Density: theory against experiment

γ-Ge3N4: calculated: PBEsol 6.523 g/cm³; LDA 6.638 g/cm³; r²SCAN 6.56 g/cm³; HSE06 6.622 g/cm³; PBE 6.333 g/cm³; r2SCANh 6.64 g/cm³; r2SCAN+rVV10 6.6 g/cm³ | expt.: 6.57 g/cm³ (γ, spinel)
NH4SCN (P21/c): calculated: r2SCAN+rVV10 1.38 g/cm³; HSE06+D3 1.328 g/cm³ | expt.: 1305 kg/m³, or 1.305 g/cm³ (293 K); 1.3 g/cm³ (monoclinic); 1.31 g/cm³ (286 K)
Ti2PbC MAX phase: calculated: r2SCAN+rVV10 8.48 g/cm³; PBEsol 8.59 g/cm³; r²SCAN 8.39 g/cm³ | expt.: 8.55 g/cm³ (theoretical density from lattice parameters)
MoSi2-type Cr2Al: calculated: PBEsol 5.939 g/cm³; r²SCAN 5.87 g/cm³; PBE 5.742 g/cm³ | expt.: 5.633 g/cm³ (X-ray)
Y3CuGeS7 (P63): calculated: r²SCAN 4.24 g/cm³; r2SCANh 4.25 g/cm³ | expt.: 4.314 g/cm³ (hexagonal, calculated from X-ray cell)
FeCr2S4 (C2/m): calculated: PBEsol 5.299 g/cm³; PBE 4.6 g/cm³; r²SCAN 5.04 g/cm³ | expt.: 4.19 g/cm³ (Cr3S4 type); 4.09 g/cm³ (zolenskyite)
Cs2PoBr6 (Fm-3m): calculated: r2SCANh 4.58 g/cm³; r²SCAN 4.563 g/cm³; r2SCAN+rVV10 4.82 g/cm³ | expt.: 4.75 g/cm³ (face-centered cubic)
alpha-GeS: calculated: r2SCAN+D4 4.09 g/cm³; r2SCAN+rVV10 4.12 g/cm³; vdW-DF3-opt2 4.2 g/cm³; optB88-vdW 4.01 g/cm³; r²SCAN 3.93 g/cm³; PBE 3.95 g/cm³; HSE06 3.97 g/cm³; optB86b-vdW 4.2 g/cm³ | expt.: 4.24 g/cm³ (orthorhombic, single crystal, calculated from X-ray cell); 4.2 g/cm³ (orthorhombic, B16 type)
UCoGa (P-62m): calculated: PBE 12.24 g/cm³; r²SCAN 12.2 g/cm³; PBEsol 12.9 g/cm³ | expt.: 11.96 g/cm³ (300 K)
NiSe2 (Pa-3): calculated: LDA 7.46 g/cm³; r2SCAN+rVV10 7.054 g/cm³; PBEsol 7.253 g/cm³ | expt.: 6.792 g/cm³ (pyrite, powder, X-ray); 6.795 g/cm³ (cubic, 293 K, X-ray cell volume)
Ba2BiInSe5 (Cmc21): calculated: HSE06+D3 6.32 g/cm³; r²SCAN 5.9 g/cm³; HSE06 5.92 g/cm³; PBE 5.82 g/cm³; r2SCAN+rVV10 6.04 g/cm³ | expt.: 6.049 g/cm³ (single crystal, 293 K, X-ray density, single-crystal X-ray diffraction)
Tb2O3 (Ia-3): calculated: r²SCAN 7.99 g/cm³ | expt.: 7.91 g/cm³; 7.81 g/cm³ (cubic)